| compound | symmetry | case | method | result |
|---|---|---|---|---|
| C13H14FIN2 | P-1 | - | r2SCAN+rVV10 | C24 -1.4 GPa; C25 0.2 GPa; C26 1.2 GPa; C34 1.2 GPa; C35 -2.9 GPa; C36 -1.4 GPa |
| alpha-arsenic tritelluride | C2/m | electrons | HSE06+SOC | thermoelectric power (TEP) at 900 K with doping of 1e+18 per cubic centimetre -240 uV/K; thermoelectric power (TEP) at 900 K with doping of 1e+19 per cubic centimetre -360 uV/K; thermoelectric power (TEP) at 900 K with doping of 1e+20 per cubic centimetre -214 uV/K; thermoelectric power (TEP) at 900 K with doping of 1e+21 per cubic centimetre -95 uV/K |